[r²SCAN+rVV10] rhombohedral KBiIn2Cl6 (space group R3): energy above the ground-state hull = 129 meV/atom, E_coh per atom = 3.00 eV per atom, crystal density = 3.68 g/cc, E_form (SOC) = -1.286 eV per atom
[r²SCAN] cubic YCu3Ti4O12 (space group Im-3): Curie temperature T_C = 77 K, magnetic ordering temperature in the mean-field approximation = 91 K, Curie-Weiss temperature θ_CW = 91 K, energy span of the magnon dispersion = 98 meV
[r²SCAN+SOC] monoclinic Hg2P3Cl (space group C2/c), n-type carriers: S at carrier concentration 1e+18 cm⁻³ and T = 600 K = -516 μV K⁻¹, S at carrier concentration 1e+19 cm⁻³ and T = 600 K = -321 μV K⁻¹, S at carrier concentration 1e+20 cm⁻³ and T = 600 K = -146 μV K⁻¹, S at carrier concentration 1e+21 cm⁻³ and T = 600 K = -77 μV K⁻¹
[r²SCAN] orthorhombic Ca6Pd5Pt (space group Cmmm): enthalpy of formation = -0.7 eV per atom
[DFT-LDA] monoclinic Pb2Zn2STe3 (space group Pm): V/N = 28 Å³ per atom
[r²SCAN] rhombohedral LaSc3Al8 (space group R3m): bulk modulus = 86 GPa
[GGA-PBEsol] tetragonal In3GaAl2P6 (space group P-4m2): minimum optical phonon frequency ω_min at the Γ point (imaginary modes negative) = 53.41 1/cm, mean electronic dielectric constant ε_∞ = 10.01, average lattice thermal conductivity at room temperature = 31.76 W/(m·K), lattice thermal conductivity perpendicular to the c axis at room temperature = 36.30 W/(m·K), c-axis phonon thermal conductivity κ_ph at room temperature = 22.69 W/(m·K), directionally averaged lattice thermal conductivity at room temperature without isotope scattering = 32.00 W/(m·K)
[r²SCAN] (0001) trigonal Ba7Al13 surface (space group P-3m1), top layer a half-occupied layer of Ba, then Al: surface relaxation Δz of the outer Ba atoms (relative to the slab center, outward positive) = -0.73 Å
[PET-OMat-S (machine-learned potential)] rhombohedral Zr2Ti2NbN5 (space group R3m), Zr(Nb)^0, 40-site supercell, all Δμ = 0 relative to the elemental phases (remark: doubtful: the cells may differ in a second way, such as a distortion that only some of them made, so their differences needn't come from the stated change): formation enthalpy = -1.7 eV
[HSE] HfZrO4 (space group Pc), Si on Hf's site next to W on Hf's site, an ordered alloy (remark: shallow levels aren't counted): highest charge state in which the defect is stable = 3 e
[r²SCAN] monoclinic Li3TaO4 (space group P2/c): F_vib including zero-point energy at 50 K = 70 meV/atom, F_vib including zero-point energy at 100 K = 69 meV/atom, F_vib including zero-point energy at 200 K = 62 meV/atom, F_vib including zero-point energy at 298 K = 48 meV/atom, F_vib including zero-point energy at 600 K = -30 meV/atom, F_vib including zero-point energy at 1000 K = -190 meV/atom
[r²SCAN] Be3SiO5 (space group P21): enthalpy of formation = -2.9 eV per atom
[GGA-PBEsol] Pb2Sn2Se2TeS (space group Cm) (remark: doubtful: this method may have relaxed the cell to another structure than the given one): minimum optical phonon frequency ω_min at the Γ point (imaginary modes negative) = 32.27 1/cm
[r²SCAN+U+rVV10] monoclinic CrF4 (space group P21/c) (remark: Some of its fitted couplings may be false, so none of these values can be relied on): mean Cr spin magnetic moment including the spin polarization it induces = 2 μ_B
[r²SCAN] YPdPb (space group P-62m): bulk modulus = 92 GPa
[HSE] (010) monoclinic AgH3NBr surface (space group P21/m), 14.8 Å thick: theoretical energy gap = 3.7 eV
[r²SCAN] orthorhombic Y5RhIn2 (space group Pbam): V/N = 27 Å³ per atom
[the study of adsorption in HSE06+D4 (starting from r²SCAN's structures)] (001) tetragonal Zr2NiGe2PS surface (space group P4/nmm): adsorption energy ΔE_H calculated with HSE06+D4 = 0.79 eV, E_ads of CO (HSE06+D4) = -0.60 eV, ΔΔE_ads(H − CO) with the D4-corrected HSE06 hybrid functional = 1.39 eV
[r²SCAN] KAgP2O6 (space group P21/c), at 300 K: phonon thermal conductivity = 0.79 W/(m·K), κ_lat without phonon-isotope scattering = 0.79 W/(m·K), lattice thermal conductivity at a grain size of 100 nm = 0.75 W/(m·K), thermal diffusivity of the lattice = 0.41 mm²/s, ρc_v = 1.93 MJ/(m³ K)
[r²SCAN] ZnTaO3F (space group P-1): energy above the ground-state hull = 33 meV/atom, E_coh per atom = 5.85 eV per atom, crystal density = 6.81 g/cc, E_form (SOC) = -2.707 eV per atom
[GGA-PBEsol] rhombohedral MgLa2GeO6 (space group R-3): enthalpy of formation = -3.0 eV per atom
[r²SCAN+rVV10 with HSE06 band edges] LaTe(100) [Fm-3m] on a MgSiN2(010) [Pna21] substrate (remark: this method failed a lab check: a barrier's change between two metals on one substrate): electron barrier height = 2.18 eV, hole barrier height = 3.40 eV
[r²SCAN] tetragonal Ca2Pd3PtAs4 (space group P-4m2): EFG V_zz (Ca) = -0.15 ×10²¹ V/m², EFG asymmetry parameter η at the Ca site = 0.20, size of the Ca NMR quadrupolar coupling C_Q = 0.148 MHz, highest Ca NQR frequency = 0.032 MHz
[HSE] LiGaSi2O6 (space group C2/c), Li on Ga's site (remark: The perfect crystal gains by a distortion that a defect or a carrier set off in another calculation, so it is probably unstable at 0 K, and these numbers are for the undistorted form): (+/0) thermodynamic transition level above the valence band edge = 0.36 eV, (+/0) thermodynamic transition level below the conduction band edge = 6.16 eV, (0/-) thermodynamic transition level above the valence band edge = 0.80 eV, (0/-) thermodynamic transition level below the conduction band edge = 5.72 eV, (-/2-) thermodynamic transition level above the valence band edge = 1.82 eV, (-/2-) thermodynamic transition level below the conduction band edge = 4.70 eV
[r²SCAN] trigonal InGaSiF6 (space group P3m1): C11 = 31.6 GPa, C12 = 25.5 GPa, C13 = 10.7 GPa, C33 = 19.4 GPa, C44 = 8.2 GPa, C14 = 0.9 GPa
[DFT-LDA] orthorhombic TiBi4 (space group Ibam): V/N = 27 Å³ per atom
[r²SCAN] tetragonal CaTi4O9 (space group P4/n): energy separation between the two highest valence bands = 0.00 eV
[r²SCAN] monoclinic RbH2PO4 (space group P21/c) (remark: has imaginary modes; without LO-TO splitting): highest Γ-point phonon frequency = 2828 1/cm
[GGA-PBEsol] trigonal Eu2In6Cd (space group P-3m1): net spin moment = 1.6 Bohr magnetons per atom
[r²SCAN+rVV10] monoclinic K2NaNpBr8 (space group P2/m): electron DOS effective mass = 14 mₑ, conduction-band effective DOS at room temperature = 1.4e+21 cm⁻³, separation between the lowest conduction band and the next one of the same spin = 0.61 eV, m_h = 19 mₑ, density-of-states mass m_d* for holes = 12 mₑ, VB effective density of states at room temperature = 1e+21 cm⁻³
[r²SCAN] orthorhombic Ca3Hg (space group Pnma): magnetization = 0.004 T, spin polarisation at the Fermi level = 52 %
[r²SCAN and r²SCAN+rVV10] orthorhombic Ba2ZnP2 (space group Cmc21): clamped-ion dielectric permittivity ε(∞) = 8.76, ε_ion = 8.46, refractive index n = 2.96, double refraction = 0.221, R (below E_g) = 0.245, electronic polarizability α_e = 25.5 Å³ per formula unit